Al3Mn5 (#229)
functional: r2SCAN+rVV10
net spin moment: 2.1 μB per atom

BaP10 (#36), Ge substitutional on P, site 4a at 0 0.41 0.22
functional: r2SCAN with HSE06 band edges
PL band width W(300 K) for electron capture by the 0 state: 0.32 eV